MgAu6Ge in I4/mmm, #139 was studied in r²SCAN, where its V/N equals 17.8 Å³/atom.
Within DFT-LDA, Hf5Fe4Al in P4/mmm is found to have a V/N of 15.1 Å³/atom.
YCuGa2 in Cmcm, #63 was studied in r²SCAN, where its V/N equals 17.6 Å³/atom.
Within r²SCAN, Ga3AlP2As2 in R3m is found to have a V/N of 21.5 Å³/atom.
ZrWMo14 in Cmmm, #65 was studied in r²SCAN, where its V/N equals 15.9 Å³/atom.
Within r²SCAN, Cu2In2Se3S in C2 is found to have a V/N of 23.6 Å³/atom.
LaY3 in P-6m2, #187 was studied in HSE, where its V/N equals 35.1 Å³/atom.
KCN5O2 in Cc, #9 ((001) in-plane biaxial strain of -1.5%) was studied in HSE, where its V/N equals 14.5 Å³/atom.
Within GGA-PBEsol, InAlS2 in C2/c is found to have a V/N of 23.3 Å³/atom.
TaPt2Ni in I4/mmm (+2% uniaxial strain along [001]) was studied in BEEF-vdW, where its V/N equals 15.0 Å³/atom.
Within r²SCAN, CuAl3Se5 in P1 is found to have a V/N of 23.4 Å³/atom.
Tl5OCl2F in Cmc21 was studied in r2SCAN+rVV10, where its V/N equals 25.7 Å³/atom.
Within r²SCAN, Ba2YFe3O8 in P4/mmm, #123 is found to have a V/N of 12.9 Å³/atom.
Ag2Bi2SeSF4 in Amm2, #38 was studied in PET-MAD-S 1.6 (machine-learned potential), where its V/N equals 20.6 Å³/atom.
Within r²SCAN, La3IrGa in C2/m, #12 is found to have a V/N of 29.4 Å³/atom.
FrAt2 in C2/m, #12 was studied in r2SCAN+rVV10, where its V/N equals 61.2 Å³/atom.